Calculated properties

silicon monosulfide (SiS) (Cmc2_1, No. 36), calculated at 600 K
functional: r2SCAN+rVV10
lattice thermal conductivity: 5.6 W/(m K)
isotopically pure lattice thermal conductivity: 5.6 W/(m K)
lattice thermal conductivity in 100 nm grains: 4.8 W/(m K)
lattice thermal diffusivity: 3.1 mm²/s
isochoric heat capacity: 1.77 MJ/(m³ K)
heat capacity weighted anharmonic linewidth percent of frequency: 4.6

orthorhombic TiGd2O5, calculated at 600 K
functional: r2SCAN
lattice thermal conductivity: 3.6 W/(m K)
isotopically pure lattice thermal conductivity: 3.6 W/(m K)
lattice thermal conductivity in 100 nm grains: 2.6 W/(m K)
lattice thermal diffusivity: 1.3 mm²/s
isochoric heat capacity: 2.78 MJ/(m³ K)
heat capacity weighted anharmonic linewidth percent of frequency: 4.8

Ca7CuPt2O12 (C2), at 300 K
functional: r2SCAN
lattice thermal conductivity (a): 3.2 W/(m K)
lattice thermal conductivity (b): 2.3 W/(m K)
lattice thermal conductivity (c): 3.2 W/(m K)

Al2BeSiN4 (I-42m, No. 121), calculated at 600 K
functional: r2SCAN
lattice thermal conductivity (a): 40 W/(m K)
lattice thermal conductivity (b): 40 W/(m K)
lattice thermal conductivity (c): 46 W/(m K)